Simulation summary

## LaPdSi (space group I41md)
r2SCAN meta-GGA results
volume of the conventional unit cell: 269.0 Å³
number of formula units Z: 4

## VO2(R)
DFT-LDA results
volume of the conventional unit cell (Z = 2): 56.30 Å³
volume per atom: 9.384 Å³

## ZnAl2SnO6 (space group P1)
r²SCAN+rVV10 results
volume of the conventional unit cell (Z = 6): 616.8 Å³
volume per atom: 10.28 Å³

## LaTaO4 (space group I41/a)
r²SCANh+SOC results
volume of the conventional unit cell (24 atoms): 337.8 Å³

## La2GaN3 (space group C2/c)
HSE06 hybrid DFT results
volume of the conventional unit cell (48 atoms): 742.1 Å³

## Ga4Te5Se (space group Cm)
vdW-DF2 results
volume of the conventional unit cell: 706.2 Å³
number of formula units Z: 2

## Ti2Ir2In (space group P4/mbm)
r2SCAN meta-GGA results
volume of the conventional unit cell: 165.8 Å³
number of formula units Z: 2

## Mg3CdCu6Ga2 (space group P3m1)
GGA-PBEsol results
volume of the conventional unit cell: 172.6 Å³
number of formula units Z: 1

## HgPbSeTe (space group R3m)
GGA-PBE results
volume of the conventional unit cell (hexagonal axes): 470.8 Å³
number of atoms in the cell: 12
volume per atom: 39.23 Å³

## Sm2Hf2O7 (space group Fd-3m)
r2SCAN meta-GGA results
volume of the conventional unit cell (Z = 8): 1186 Å³
volume per atom: 13.48 Å³

## Ba6HfO8 (space group Fm-3m)
GGA-PBEsol results
volume of the conventional unit cell (Z = 4): 1210 Å³

## MgZn8 (space group I4/mmm)
GGA-PBEsol results
volume of the conventional unit cell (18 atoms): 265.2 Å³

## InTaS2Se2 (space group Pm)
PET-MAD-S 1.6+D3(BJ) (machine-learned potential) results
volume of the conventional unit cell (Z = 1): 140.9 Å³

## sylvanite (AuAgTe4)
GGA-PBE results
volume of the conventional unit cell: 351.5 Å³
number of atoms in the cell: 12

## RbCuF3 (space group I4/mcm)
r2SCAN meta-GGA results
volume of the conventional unit cell: 284.2 Å³
number of atoms in the cell: 20
volume per atom: 14.21 Å³

## AlInGaN3 (space group I4mm)
SevenNet-l3i5 (machine-learned potential) results
volume of the conventional unit cell (Z = 2): 136.1 Å³

## BiInO3 (space group Pnma)
r²SCAN+rVV10 results
volume of the conventional unit cell: 271.8 Å³
number of formula units Z: 4
volume per atom: 13.59 Å³

## MgOsF6 (space group R-3)
r2SCAN meta-GGA results
volume of the conventional unit cell (hexagonal axes): 305.8 Å³
number of atoms in the cell: 24
volume per atom: 12.74 Å³

## PdAg5CdIn (space group P4/mmm)
r2SCAN meta-GGA results
volume of the conventional unit cell: 141.4 Å³
number of atoms in the cell: 8

## Al5P3As2 (space group R3m)
SevenNet-l3i5 (machine-learned potential) results
volume of the conventional unit cell (hexagonal axes): 652.8 Å³
number of formula units Z: 3

## IrRu (space group R-3m)
MACE-MPA-0 (machine-learned potential) results
volume of the conventional unit cell (hexagonal axes): 85.28 Å³
number of atoms in the cell: 6
volume per atom: 14.21 Å³

## Lu4Ag2LiCuS8 (space group Cm)
GGA-PBEsol results
volume of the conventional unit cell: 653.0 Å³
number of atoms in the cell: 32

## CsKCd2Sb2 (space group C2/m)
GGA-PBEsol results
volume of the conventional unit cell: 436.2 Å³
number of formula units Z: 2

## La2CoAu (space group Amm2)
r2SCAN meta-GGA results
volume of the conventional unit cell (8 atoms): 199.4 Å³